First-principles data

ordered Hg0.75Zn0.25S in I-42m by Stillinger-Weber (force field) (remark: without LO-TO splitting) -> highest-frequency Γ mode without LO–TO splitting 413 cm-1
Co3Al3Si4 in Im-3m by r2SCAN (remark: without LO-TO splitting) -> highest-frequency Γ mode without LO–TO splitting 417 cm-1
GaSF in R3m, pressure: 8 GPa by r²SCAN+D3(BJ) (remark: without LO-TO splitting) -> highest-frequency Γ mode without LO–TO splitting 658 cm-1
UAuC2 in P4/nmm by MACE-MPA-0 (machine-learned potential) (remark: without LO-TO splitting) -> highest-frequency Γ mode without LO–TO splitting 1257 cm-1
Pb8Zn(BO3)6 in R-3 by r2SCAN (remark: without LO-TO splitting) -> highest-frequency Γ mode without LO–TO splitting 1265 cm-1
CuN3 in I4_1/amd by r²SCAN+rVV10 (remark: has imaginary modes; without LO-TO splitting) -> highest-frequency Γ mode without LO–TO splitting 2139 cm-1
HgZn4Se4Te in Imm2 by Stillinger-Weber (force field) (remark: without LO-TO splitting) -> highest-frequency Γ mode without LO–TO splitting 325 cm-1
Ca2CrSbO6 in P2_1/m by r²SCAN+U (remark: without LO-TO splitting) -> highest-frequency Γ mode without LO–TO splitting 765 cm-1